DFT results

1. LaMnRhSi2 (I-4m2, tetragonal): r²SCAN unit cell volume (Z = 2) 177.9 Å³, volume per atom 17.79 Å³
2. VMoSi2Ge2 (Cm): r²SCAN unit cell volume (12 atoms) 166.3 Å³